Compound; Space group; Theory; Sommerfeld coefficient γ [mJ/(mol K²)]
HfTiBS; P63mc; PBEsol+DMFT; 4.560